DFT results

Within r²SCAN, GaInO$_5$Sr$_2$ [Cmc2$_1$] (remark: signs depend on the cell's orientation) is found to have a clamped-ion electro-optic coefficient r$_{23}$ of 0.20 pm/V, a clamped-ion electro-optic coefficient r$_{33}$ of -0.09 pm/V, a clamped-ion electro-optic coefficient r$_{42}$ of 0.21 pm/V, a clamped-ion electro-optic coefficient r$_{51}$ of 0.13 pm/V and a clamped-ion electro-optic coefficient r$_{13}$ of 0.12 pm/V.

InSe$_2$Ta [P$\bar{6}$m2] was studied in r²SCAN, where its interband contribution to ε$_2$ at 3 eV equals 8.6 and its interband contribution to ε$_2$ at 5 eV equals 12.

Within r²SCAN, ScZnZr$_2$ [Immm] is found to have an avg. Bader charge (Sc) of 1.35 e, an avg. Bader charge (Zr) of 0.10 e and an avg. Bader charge (Zn) of -1.55 e.

Within HSE, a Nd-for-Hg substitution (NdHg) in Hg$_2$Rb$_2$SnTe$_4$ [C2/m] (remark: 4f levels left out) is found to have an ε(+/0) − E$_v$ of 0.75 eV and an E$_c$ − ε(+/0) of 0.00 eV.

Ru$_3$Ta [P$\bar{6}$m2] was studied in r²SCAN, where its density of states at the Fermi energy equals 0.95 per eV per atom.

B$_2$FeMn$_2$ [Cmmm] was studied in r²SCAN, where its atomic volume equals 9.1 Å³ per atom.

Within an independent-particle absorption spectrum (r2SCAN+D4, shifted to HSE06's gap), GaGeSe [P$\bar{3}$m1] is found to have a calculated optical absorption edge minus bandgap of 0.29 eV, an optical birefringence at 589 nm of 0.014 and a n(589 nm) of 3.39.

MgMn$_2$O$_{12}$Sb$_4$ [P1] was studied in r2SCAN+U, where its atomic volume equals 13.1 Å³ per atom.

A Rb monovacancy (VRb) in Cs$_2$InP$_2$Rb [Ibam] was studied in DD-RSH-CAM, where its ε(0/−) − E$_v$ equals 0.66 eV and its E$_c$ − ε(0/−) equals 1.26 eV.

Within r²SCAN, YbOs2Si2 [I4/mmm] is found to have a crystallographic density D$_x$ of 12.2 g cm⁻³.

Within rev-vdW-DF2, Nb4TeS7 [P3m1] is found to have an atomic volume of 20.1 Å³ per atom.

As$_2$K$_2$O$_8$Zr [P$\bar{3}$] was studied in r²SCAN, where its m$_e$* (DOS) equals 6.8 m_e, its N$_C$ (300 K) equals 4.4e+20 cm⁻³, its gap to the next-higher conduction band equals 0.44 eV, its hole mass equals 12 m_e, its hole DOS mass m$_{dh}$ equals 23 m_e and its hole effective density of states (Nv) at 300 K equals 2.8e+21 cm⁻³.

BiIn$_7$ [I4/mmm] was studied in r²SCAN, where its optical dielectric constant (real part, 633 nm) equals -39 and its imaginary part of the dielectric constant at a wavelength of 633 nm equals 20.

BrCuO$_2$Sr$_2$ [R$\bar{3}$m] (600 K) was studied in r²SCAN, where its κ$_L$ equals 2.4 W/mK, its isotope-pure lattice thermal conductivity (LTC) equals 2.4 W/mK, its lattice thermal conductivity of a polycrystal with 100 nm grains equals 2.0 W/mK, its lattice thermal diffusivity (D$_{lat}$) equals 1.3 mm²/s, its C$_V$/V equals 1.79 MJ/(m³ K) and its heat-capacity-weighted phonon–phonon linewidth in per cent of frequency equals 3.8.

BaCu$_3$Pd$_2$ [P6/mmm] (in the BaNi$_2$Cu$_3$ lattice) was studied in r²SCAN, where its average nearest-neighbour interatomic distance equals 2.574 Å and its mean distance d$_{avg}$ of the 6 nearest atoms from the Pd site equals 2.484 Å.

a HfB$_{12}$ (111) [Fm$\bar{3}$m] contact on BeO (10$\bar{1}$0) [P6$_3$mc] was studied in r2SCAN+rVV10 with HSE06 band edges (remark: this method failed a lab check: a barrier's change between two metals on one substrate), where its n-type Schottky barrier height equals 4.72 eV and its p-type Schottky barrier height equals 4.88 eV.

Within r²SCAN, Al$_2$CuO$_4$ [I4$_1$/amd] is found to have an energy above hull (E$_{hull}$) of 65 meV atom⁻¹, an E$_{coh}$ of 5.72 eV per atom and a crystallographic density D$_x$ of 4.62 g cm⁻³. In experiments on Al2CuO4 (spinel, Fd-3m), the density is 4.625 g/cm³ (X-ray density).

an In (001) [I4/mmm]/HfO$_2$ (10$\bar{1}$) [P2$_1$/c] stack, fit 4 was studied in r2SCAN+rVV10, where its minimum atom–atom distance between film and substrate equals 2.19 Å and its interface dipole Δ equals 0.349 eV.

Within r²SCAN, TiPt4Al [Cmmm] (+1% biaxial strain in the (001) plane) is found to have a maximum first-shell Pt–neighbour separation r$_{max}$ of 3.049 Å and a perpendicular strain ε$_⊥$ along the (001) normal of -1.417 %.

The neutral O self-interstitial (O$_{i}$) in C$_4$O$_4$Pb [I4$_1$/amd] (36 atoms per supercell) was studied in mBEEF (remark: doubtful), where its calculated largest energy gap near the Fermi level equals 2.313 eV.

Within r2SCAN+rVV10, Sc3SbTe2 [Immm] is found to have a resistivity × MFP, worst axis of 18.2 ×10⁻¹⁶ Ω m².

Within r2SCAN+rVV10, HgU2I6 [P-31m] is found to have a m$_h$ (∥ ab) of 38 m_e and a hole effective mass along [001] of 8.7 m_e.

Al$_2$BRu$_2$Y [P4/mmm] was studied in r²SCAN, where its avg. Bader charge (Y) equals 1.73 e, its avg. Bader charge (Ru) equals -1.66 e, its avg. Bader charge (Al) equals 1.02 e and its avg. Bader charge (B) equals -0.43 e.

Within r²SCAN, Tb3FeGaS7 [P63] is found to have an average atomic basin volume of terbium from Bader analysis of 16.0 Å3, an average atomic basin volume of iron from Bader analysis of 10.6 Å3, an average atomic basin volume of gallium from Bader analysis of 11.4 Å3 and an average atomic basin volume of sulfur from Bader analysis of 25.3 Å3.

Within r²SCAN, LaAc2NpO8 [P2/m] is found to have a hole effective mass m$_h$* normal to the (001) plane of 0.77 m_e, a hole eff. mass (b direction) of 8.5 m_e and a hole effective mass along the a axis of 13 m_e.

GeOTi$_3$ [Cmcm] was studied in r²SCAN, where its Δ$_{SC}$ equals 0.15 meV, its spread in the pairing gap Δ equals 72 %, its λ$_L$ equals 81 nm, its coherence length ξ equals 290 nm, its phonon-enhanced Sommerfeld coefficient equals 8.2 mJ/(K² mol of formula units) and its sum of the spin-up and spin-down DOS at the Fermi energy equals 0.48 per eV per atom.

Within r²SCAN, AsErTe [Pnma] is found to have a mean on-site interatomic force constant (IFC) for Er of 111 N/m, a mean on-site interatomic force constant (IFC) for As of 109 N/m and a mean on-site interatomic force constant (IFC) for Te of 103 N/m.

Within r2SCAN+rVV10, Ti4InAlN2 [P-3m1] is found to have a crystallographic density D$_x$ of 5.52 g cm⁻³, an energy above the convex hull of competing phases of 5 meV atom⁻¹, an E$_{coh}$ of 5.74 eV per atom and an electronic DOS g(E$_F$) of 0.45 per eV per atom.

Within r²SCAN, the Nb$_3$Ge/3C-SiC (110) interface is found to have an areal energy density of the interface of 1.62 J/m².

CrP [P$\bar{6}$m2] was studied in r²SCAN, where its V$_{zz}$(Cr) equals -0.19 ×10²¹ V/m², its Cr-site field-gradient asymmetry parameter equals 0.00, its abs(C$_Q$) for Cr equals 0.672 MHz, its highest nuclear quadrupole resonance frequency of chromium equals 0.336 MHz, its V$_{zz}$(P) equals -0.48 ×10²¹ V/m² and its P-site field-gradient asymmetry parameter equals 0.00.

Within HSE06 + SOC, electron transport in Mg$_3$SSe$_2$ [Cc] is found to have a maximum PF/τ at 300 K with a Seebeck coefficient of at least 100 μV/K in magnitude of 2.0 ×10¹⁰ W/(m K² s) and a maximum PF/τ at 600 K with a Seebeck coefficient of at least 100 μV/K in magnitude of 5.5 ×10¹⁰ W/(m K² s).

Pt$_3$SiY$_2$ [R$\bar{3}$m] was studied in DFT-LDA, where its ΔH$_f$ equals -1.19 eV per atom.